Simulation summary

With r2SCAN with spin-orbit coupling, we obtain for InGeTe in R-3m a band gap by r2SCAN with spin-orbit coupling of 0.00 eV and a topological band gap by r2SCAN of 0.00 eV.